La₂Pt₃Hg₃ (space group #38) was studied in PBEsol, where its unit-cell volume equals 353.9 Å³ and its number of formula units Z equals 2.
Ca₃Pd₄Sn₂ (space group #12) was studied in r2SCAN, where its unit-cell volume equals 407.9 Å³ and its number of atoms in the cell equals 18.
Within r2SCAN, ZrMoB₂ (space group #38) is found to have a unit-cell volume (Z = 2) of 93.76 Å³.
FeCo₃Pd₂ (space group #10) was studied in PBEsol, where its unit-cell volume (6 atoms) equals 72.88 Å³.
Within r2SCAN+rVV10, Ba2ZrO4 (space group Pnma) is found to have a unit-cell volume (28 atoms) of 535.6 Å³ and a volume per atom of 19.13 Å³.
ZrPtS₄ (space group #10) was studied in rVV10, where its unit-cell volume equals 126.7 Å³ and its number of atoms in the cell equals 6.
Within r2SCAN+rVV10, BaZnBr₄ (space group #114) is found to have a unit-cell volume of 392.5 Å³ and a number of atoms in the cell of 12.
PbZnSeTe (space group #160) was studied in PBE, where its unit-cell volume (hexagonal axes, 12 atoms) equals 416.8 Å³ and its volume per atom equals 34.73 Å³.
Within EAM (force field), ZrFe4Co (space group R3m) is found to have a unit-cell volume (hexagonal axes, Z = 3) of 227.4 Å³.
ThCr2Si2-type BaPd₂As₂ (space group #139) was studied in PBE, where its unit-cell volume (10 atoms) equals 219.1 Å³ and its volume per atom equals 21.91 Å³.
KY₂CuSe₄ (space group #63) was studied in r2SCAN+rVV10, where its unit-cell volume equals 806.1 Å³, its number of formula units Z equals 4 and its volume per atom equals 25.19 Å³.
Within r2SCAN, Sc₄InAl (space group #187) is found to have a unit-cell volume of 133.0 Å³ and a number of formula units Z of 1.
6H-SiC was studied in PET-OMat-S (machine-learned potential), where its unit-cell volume equals 125.8 Å³ and its number of formula units Z equals 6.
B32 LiZn was studied in MACE-MPA-0 (machine-learned potential), where its unit-cell volume equals 234.6 Å³ and its number of atoms in the cell equals 16.
Within PET-OMAD-S (machine-learned potential), CoP (space group Pnma) is found to have a unit-cell volume (Z = 4) of 88.26 Å³ and a volume per atom of 11.03 Å³.
SnSi₇ (space group #160) was studied in PET-MAD-S 1.6 (machine-learned potential), where its unit-cell volume (hexagonal axes, 24 atoms) equals 522.9 Å³.